Simulation summary

| compound | space group | system | theory | result |
|---|---|---|---|---|
| triclinic La₂Si₂O₇ | P1 | P atom occupying a Si lattice site, Wyckoff position 1a (0.46, 0.87, 0.05) | r²SCAN with HSE06 band edges | transition level (+1/-1) above Ev 4.83 eV; transition level (+1/-1) below Ec 1.33 eV |
| rhombohedral CdIn₄As₄Se | R3m | Se antisite on the As site, Wyckoff position 3a (0, 0, 0.05) | hybrid DFT (HSE06) | donor level (+1/0) above Ev 0.43 eV; donor level (+1/0) below Ec 0.00 eV |